First-principles data

Crystal & Symmetry & Functional & Theoretical minimum vertical gap between the valence and conduction bands [eV] & Theoretical band gap with SOC [eV] \\
\hline
Al(HPO$_4$)(H$_2$PO$_4$)·4H$_2$O & P2$_1$ & HSE & 7.69 & 7.67 \\